When Cu4In2SnSb in Pm is calculated with GAM, the conventional cell volume is 150.8 Å³ and the number of formula units Z is 1. When LiMnO₄ (lithium permanganate) in C2/m, #12 is calculated with r2SCAN+rVV10, the volume of the conventional unit cell is 300.7 Å³ and the number of formula units Z is 4. We ran DFT (r2SCAN) on LiAgAl₂S₄ in Pmn2₁, #31 and found that its volume of the unit cell is 327.2 Å³, its number of formula units Z is 2 and its volume per atom is 20.45 Å³. When ordered PbHf₀.₅Ti₀.₅O₃ in P4mm, #99 is calculated with MACE-MPA-0 (machine-learned potential), the unit cell volume is 139.7 Å³ and the number of atoms in the cell is 10. We ran DFT-PBEsol on Nb2BN in Cmcm and found that its unit cell volume is 173.4 Å³, its number of formula units Z is 4 and its volume per atom is 10.84 Å³. We ran DFT (r2SCAN) on Mg₅Ni₂ZnSb₂Te₄ in R3m, #160 and found that its unit cell volume (hexagonal axes) is 955.5 Å³, its number of formula units Z is 3 and its volume per atom is 22.75 Å³. When Cr3Si-type V₃Ni is calculated with DFT-PBE, the cell volume is 101.7 Å³, the number of formula units Z is 2 and the volume per atom is 12.71 Å³. When VMn5O8 in C2/m is calculated with PBE+U, the cell volume V is 677.0 Å³ and the number of atoms in the cell is 56. We ran r2SCAN+rVV10 on SnGe3Te4 in R3m and found that its cell volume (hexagonal axes) is 691.4 Å³ and its number of formula units Z is 3. When KCdInSb₂ in I4̄m2, #119 is calculated with HSEsol, the unit cell volume is 319.9 Å³ and the number of formula units Z is 2. We ran PET-OMat-S (machine-learned potential) on HfTa2Ir3Zn6 in Cmm2 and found that its unit cell volume is 376.6 Å³, its number of formula units Z is 2 and its volume per atom is 15.69 Å³. When AgAl₆ in R3̄m, #166 is calculated with DFT-PBEsol, the volume of the conventional unit cell (hexagonal axes, 21 atoms) is 340.2 Å³ and the volume per atom is 16.20 Å³. When MgTe (magnesium telluride) in R3̄m, #166 is calculated with PET-MAD-S 1.6+D3(BJ) (machine-learned potential), the volume of the unit cell (hexagonal axes) is 387.8 Å³ and the number of atoms in the cell is 12. We ran DFT-PBEsol on Ti₅MoRu₄ in P4/mmm, #123 and found that its volume of the unit cell (Z = 1) is 143.7 Å³. When Hf2ZnN in R-3m is calculated with PET-OMat-S (machine-learned potential), the volume of the unit cell (hexagonal axes, 12 atoms) is 187.6 Å³. When MnIn in P4/mmm, #123 is calculated with DFT (r2SCAN), the volume of the unit cell (Z = 1) is 37.13 Å³ and the volume per atom is 18.56 Å³.